First-principles data

We ran r²SCAN with HSE06 band edges on a Ca-on-U antisite (Ca(U)) in monoclinic Ba2CaUO6 (C2/m, monoclinic) and found that its 0–0 transition energy for electron capture starting from charge state -3 is 1.93 eV, its reorganization energy for electron capture by the q = -3 defect is 1.17 eV, its average phonon energy ⟨ħω⟩ for electron trapping at a defect of charge -3 is 42 meV, its lower-bound estimate of the Huang–Rhys parameter S for electron trapping in charge state -3 is 27.6, its classical barrier for nonradiative electron capture in the -3 charge state is 0.12 eV and its luminescence band maximum for radiative capture of an electron by the defect with charge -3 is 0.76 eV.
We ran optPBE-vdW on cubic TiWNiAl (F-43m, cubic) and found that its V/N is 15 Å³/atom.
We ran r²SCAN+rVV10 on orthorhombic Ba2MgSbAs (Cmc2_1, orthorhombic) and found that its incompressibility is 34 GPa.
We ran r²SCAN on monoclinic Sr2YSnN3 (P2_1/m, monoclinic) and found that its mass density is 5.29 g/cm3, its energy above the convex hull of competing phases is 86 meV/atom and its E_coh per atom is 4.60 eV atom⁻¹.
We ran r²SCAN on Ag6InSb (P-6m2) and found that its ε″ (interband, 3 eV) is 8.0 and its ε″ (interband, 5 eV) is 4.1.
When tetragonal AgCuHgGeSe4 (I-4, tetragonal) is calculated with PET-OMAD-S (machine-learned potential), the min. optical phonon freq. at Γ (imag. as negative) is 28.17 cm-1, the mean κ_lat (T = 300 K) is 0.815 W/(m K), the lattice thermal conductivity perpendicular to the c axis at 300 K is 0.846 W/(m K), the lattice thermal conductivity parallel to c (300 K) is 0.755 W/(m K) and the mean phonon thermal conductivity κph at 300 K, excluding phonon-isotope scattering is 0.819 W/(m K).
When Cu (111)/MgF2 (110) is calculated with r²SCAN+rVV10 with HSE06 band edges, the n-SBH is 3.00 eV.
We ran r²SCAN on tetragonal SrAl3Si (I4mm, tetragonal) and found that its mass density is 3.09 g/cm3, its energy above the convex hull of competing phases is 51 meV/atom, its E_coh per atom is 3.71 eV atom⁻¹ and its N(EF) is 0.32 per eV per atom.
When trigonal BaAl2Hf2O8 (P-3, trigonal) (at the lattice parameters of BaAl2Ti2O8) is calculated with HSE06, the electron effective mass m* is 0.50 mₑ.
When CePd2Zn3 (P6/mmm) is calculated with r²SCAN, the spectral width of the indefinite-permittivity range is 0.00 eV and the mean interband ε″ (800–2500 nm) is 30.
We ran r²SCAN on trigonal Pb2SnSe2Te (P-3m1, trigonal) (+4.5% biaxial strain in (10-10), no Poisson relaxation) and found that its min. optical phonon freq. at Γ (imag. as negative) is -77.18 cm-1.
When triclinic C17H12Cl2N2O2S2 (P-1, triclinic) is calculated with r²SCAN+rVV10, the average C Bader charge is 0.18 e, the average H Bader charge is 0.09 e, the average O Bader charge is -1.20 e, the average N Bader charge is -0.82 e, the average S Bader charge is 0.17 e and the average Cl Bader charge is -0.24 e.
When tetragonal CoPt (001)/cubic BaO (100) is calculated with r²SCAN+rVV10 (remark: this method failed a lab check: work of separation), the ideal work of separation (W_sep) is 1.14 J/m^2.
We ran Boltzmann equation in PET-MAD, on a structure that the potential relaxed and DFT didn't on Be14SnTe16 (P-42m) (temperature: 300) and found that its coherence fraction κC/κL at 300 K (MLIP, BTE) is 1.00 %, its four-phonon scattering fraction for heat-carrying phonons at 300 K (BTE, MLIP) is 9.0 %, its Λ50 at 300 K (phonon BTE, MLIP) is 112.2 nm, its MLIP lattice thermal conductivity in the a direction at 300 K from the phonon BTE is 18.61 W/(m K), its b-axis lattice thermal conductivity at 300 K (machine-learned interatomic potential, phonon BTE) is 18.61 W/(m K) and its lattice thermal conductivity κL in the c direction at 300 K from the phonon BTE with a machine learning interatomic potential is 9.94 W/(m K).
When monoclinic TlSmW2O8 (C2/m, monoclinic) is calculated with DD-r²SCANH (remark: 4f levels left out), the excess of the smallest direct bandgap over the fundamental bandgap at the DD-r2SCANH level is 0.09 eV.
When orthorhombic LaRuSb3 (Pbcm, orthorhombic) is calculated with r²SCAN+rVV10, the average La Bader charge is 1.47 e, the average Ru Bader charge is -0.48 e and the average Sb Bader charge is -0.33 e.
When Pd (Fm-3m) (+0.8% biaxial strain in the (110) plane) is calculated with r²SCAN, the λe-ph is 0.398 and the electronic mean free path at T = 300 K is 7.528 nm.
When tetragonal Ta2CN (P4/mmm, tetragonal) is calculated with r²SCAN, the dν/dP of the highest-wavenumber mode is 3.2 cm-1/GPa, the mode Grüneisen parameter of the highest-frequency phonon is 1.91, the γ_min for phonon modes with ω ≥ 50 cm-1 is 1.6 and the bulk modulus B is 346 GPa.
When tetragonal Mn2CoAl (P4mm, tetragonal) is calculated with r²SCAN, the slope of ln(magnetic moment) vs. ln(volume) is 1.20.
When triclinic Li3V5O10 (P-1, triclinic) is calculated with r²SCAN+U, the V/N is 10 Å³/atom.
When orthorhombic Sr2PdSn6 (Amm2, orthorhombic) is calculated with r²SCAN, the ρλ product along the least favorable axis is 96.3 ×10⁻¹⁶ Ω m².
We ran r²SCAN on orthorhombic La2Ni5Ga3 (Ibam, orthorhombic) and found that its Ga 4s PDOS per atom integrated over occupied states is 1.2, its centroid of the occupied Ga 4s PDOS (EF = 0) is -6.83 eV, its Ga 4p PDOS per atom integrated over occupied states is 2.4 and its centroid of the occupied Ga 4p PDOS (EF = 0) is -2.93 eV.
We ran HSE06 on SrCaSn2Te4 (P2/m) and found that its computed band gap Eg is 1.6 eV.
We ran r²SCAN with HSE06 band edges on a Se-on-Cd antisite (Se(Cd)) in cubic ordered Cd0.25Zn0.75Se (P-43m, cubic) (defect formation energy minimized over growth conditions) (remark: further charges may be stable) and found that its defect formation energy at mid-gap is 1.67 eV.
When KSbSe2 (R-3m) is calculated with HSE06, the computed band gap Eg is 1.2 eV.
We ran r²SCAN on orthorhombic Sr2PdF6 (Cmce, orthorhombic) and found that its Pugh's ratio B/G is 2.62, its longitudinal sound velocity vL is 4.82 km s⁻¹, its vt is 2.43 km s⁻¹, its mean sound speed is 2.72 km s⁻¹, its Debye temperature θD is 325 K and its glass limit of κ_lat is 0.86 W/(m K).
We ran r²SCAN on monoclinic Y3FeGe3 (C2/m, monoclinic) and found that its EFG tensor eigenvalue Vzz for Fe is -2.92 ×10²¹ V/m² and its ηQ(Fe) is 0.57.
When La2Ru3Os (R-3m) is calculated with r²SCAN, the mass density is 11.21 g/cm3, the energy above the convex hull of competing phases is 38 meV/atom, the E_coh per atom is 5.94 eV atom⁻¹ and the N(EF) is 0.72 per eV per atom.
We ran HSE06 on the (100) surface of Ta4In (C2/m) (20.3 Å film) (remark: doubtful: it includes the strain energy of another functional's geometry) and found that its γ_surf is 3.5 J/m^2.
When monoclinic MnAsTe4 (P2/m, monoclinic) is calculated with r²SCAN + SOC, the magnetocrystalline anisotropy energy per unit volume is 1.07 MJ/m³, the magnetocrystalline anisotropy (MCA) is 1.1 meV per magnetic atom and the spin magnetization μ₀M is 0.19 T.
We ran PBEsol+DMFT at 300 K with a fixed double counting on cubic CoNi2Zn (Fm-3m, cubic) (double counting: fixed, kelvin: 300) and found that its magnetic-ion contribution to the states at the poorer edge of the DMFT gap (0 if there is no gap or a wide band sets it) is 0.00 %.
We ran r²SCAN+rVV10 on P-6m2 NbN(10-12) on Fm-3m LaN(100) (remark: this method failed a lab check: work of separation) and found that its ideal work of separation (W_sep) is 2.31 J/m^2.